DFT results

r²SCAN gives Hf2Cr3Al [R-3m] a 5d-projected electron count per Hf site in the occupied bands of 3.0, a Hf 5d-band center vs. E<sub>F</sub> (occupied states) of -1.75 eV, a 3d-projected electron count per Cr site in the occupied bands of 5.0, a Cr 3d-band center vs. E<sub>F</sub> (occupied states) of -2.02 eV, a 3p-projected electron count per Al site in the occupied bands of 2.5 and an Al 3p-band center vs. E<sub>F</sub> (occupied states) of -2.88 eV.
r²SCAN gives La<sub>12</sub>Fe<sub>6</sub>Bi [Im-3, cubic] a 5d-projected electron count per La site in the occupied bands of 2.3, a La 5d-band center vs. E<sub>F</sub> (occupied states) of -1.44 eV, a 4f-projected electron count per La site in the occupied bands of 0.1, a La 4f-band center vs. E<sub>F</sub> (occupied states) of -1.13 eV, a 3d-projected electron count per Fe site in the occupied bands of 6.8 and a Fe 3d-band center vs. E<sub>F</sub> (occupied states) of -2.22 eV.
r²SCAN predicts that chalcopyrite silver aluminum diselenide [I-42d, tetragonal] has a 4d-projected electron count per Ag site in the occupied bands of 9.9, a centre of gravity of the occupied Ag 4d states with respect to the top of the valence band of -2.90 eV, a 3p-projected electron count per Al site in the occupied bands of 1.6, a 4p-projected electron count per Se site in the occupied bands of 4.7 and a centre of gravity of the occupied Se 4p states with respect to the top of the valence band of -2.75 eV.
r2SCAN+U predicts that Ca<sub>2</sub>MnSbO<sub>6</sub> [P-1, triclinic] has a 3d-projected electron count per Mn site in the occupied bands of 4.9, a centre of gravity of the occupied Mn 3d states with respect to the top of the valence band of -3.84 eV, a 5s-projected electron count per Sb site in the occupied bands of 0.7, a centre of gravity of the occupied Sb 5s states with respect to the top of the valence band of -8.81 eV, a 5p-projected electron count per Sb site in the occupied bands of 1.1 and a centre of gravity of the occupied Sb 5p states with respect to the top of the valence band of -5.55 eV.
r²SCAN predicts that TlPd<sub>2</sub>F<sub>5</sub> [Imma, orthorhombic] has a 6s-projected electron count per Tl site in the occupied bands of 1.9, a centre of gravity of the occupied Tl 6s states with respect to the top of the valence band of -3.64 eV, a 6p-projected electron count per Tl site in the occupied bands of 0.3, a centre of gravity of the occupied Tl 6p states with respect to the top of the valence band of -4.82 eV, a 4d-projected electron count per Pd site in the occupied bands of 8.4 and a centre of gravity of the occupied Pd 4d states with respect to the top of the valence band of -2.51 eV.
r²SCAN gives TiCuAl<sub>2</sub> [P4/mmm, tetragonal] a 3d-projected electron count per Ti site in the occupied bands of 3.2, a Ti 3d-band center vs. E<sub>F</sub> (occupied states) of -1.63 eV, a 3d-projected electron count per Cu site in the occupied bands of 9.7, a Cu 3d-band center vs. E<sub>F</sub> (occupied states) of -3.37 eV, a 3p-projected electron count per Al site in the occupied bands of 2.4 and an Al 3p-band center vs. E<sub>F</sub> (occupied states) of -3.44 eV.
r2SCAN+rVV10 gives C<sub>14</sub>H<sub>26</sub>CoO<sub>6</sub> [P-1, triclinic] a 2p-projected electron count per O site in the occupied bands of 4.7 and a centre of gravity of the occupied O 2p states with respect to the top of the valence band of -5.27 eV.
r2SCAN+U gives Rb<sub>6</sub>NiSi<sub>2</sub>O<sub>8</sub> [P-1, triclinic] a 4p-projected electron count per Rb site in the occupied bands of 6.0, a centre of gravity of the occupied Rb 4p states with respect to the top of the valence band of -10.31 eV, a 3d-projected electron count per Ni site in the occupied bands of 8.5, a centre of gravity of the occupied Ni 3d states with respect to the top of the valence band of -1.23 eV, a 3p-projected electron count per Si site in the occupied bands of 0.9 and a centre of gravity of the occupied Si 3p states with respect to the top of the valence band of -3.84 eV.
r²SCAN gives Mg<sub>4</sub>Ir<sub>2</sub>InSi [P-6m2, hexagonal] a 5d-projected electron count per Ir site in the occupied bands of 8.5, an Ir 5d-band center vs. E<sub>F</sub> (occupied states) of -2.58 eV, a 5s-projected electron count per In site in the occupied bands of 1.4, an In 5s-band center vs. E<sub>F</sub> (occupied states) of -6.25 eV, a 5p-projected electron count per In site in the occupied bands of 2.8 and an In 5p-band center vs. E<sub>F</sub> (occupied states) of -3.15 eV.
r2SCAN+rVV10 gives Cs4RaCl6 [R-3c] a 5p-projected electron count per Cs site in the occupied bands of 6.0, a centre of gravity of the occupied Cs 5p states with respect to the top of the valence band of -5.96 eV, a 3p-projected electron count per Cl site in the occupied bands of 5.8 and a centre of gravity of the occupied Cl 3p states with respect to the top of the valence band of -0.49 eV.
r2SCAN+rVV10 gives Cs<sub>2</sub>PtBr<sub>2</sub>F<sub>4</sub> [I4/mmm, tetragonal] a 2p-projected electron count per F site in the occupied bands of 5.6 and a centre of gravity of the occupied F 2p states with respect to the top of the valence band of -3.50 eV.
r2SCAN+rVV10 gives TlAuBr<sub>2</sub>Cl<sub>2</sub> [C2/c, monoclinic] a 6s-projected electron count per Tl site in the occupied bands of 2.0, a centre of gravity of the occupied Tl 6s states with respect to the top of the valence band of -2.81 eV, a 6p-projected electron count per Tl site in the occupied bands of 0.8, a 5d-projected electron count per Au site in the occupied bands of 9.1, a centre of gravity of the occupied Au 5d states with respect to the top of the valence band of -3.80 eV and a 4p-projected electron count per Br site in the occupied bands of 5.3.
r2SCAN+rVV10 gives C<sub>16</sub>H<sub>17</sub>ClN<sub>2</sub>O<sub>4</sub> [P-1, triclinic] a 2p-projected electron count per C site in the occupied bands of 2.7, a centre of gravity of the occupied C 2p states with respect to the top of the valence band of -5.17 eV, a 1s-projected electron count per H site in the occupied bands of 0.7, a centre of gravity of the occupied H 1s states with respect to the top of the valence band of -5.54 eV, a 2p-projected electron count per O site in the occupied bands of 4.4 and a centre of gravity of the occupied O 2p states with respect to the top of the valence band of -4.30 eV.
r²SCAN predicts that Ta<sub>6</sub>Cr<sub>7</sub> [R-3m, rhombohedral] has a 5d-projected electron count per Ta site in the occupied bands of 3.9, a Ta 5d-band center vs. E<sub>F</sub> (occupied states) of -2.23 eV, a 3d-projected electron count per Cr site in the occupied bands of 5.2 and a Cr 3d-band center vs. E<sub>F</sub> (occupied states) of -1.93 eV.
r2SCAN+U predicts that Cs2NiPuO6 [P-3m1] has a 5f-projected electron count per Pu site in the occupied bands of 4.8, a centre of gravity of the occupied Pu 5f states with respect to the top of the valence band of -2.19 eV, a 2p-projected electron count per O site in the occupied bands of 4.6 and a centre of gravity of the occupied O 2p states with respect to the top of the valence band of -2.32 eV.
r2SCAN+rVV10 predicts that C<sub>16</sub>H<sub>28</sub>CuN<sub>4</sub>O<sub>14</sub> [P-1, triclinic] has a 2p-projected electron count per C site in the occupied bands of 2.6, a centre of gravity of the occupied C 2p states with respect to the top of the valence band of -5.58 eV, a 2p-projected electron count per O site in the occupied bands of 4.9 and a centre of gravity of the occupied O 2p states with respect to the top of the valence band of -3.40 eV.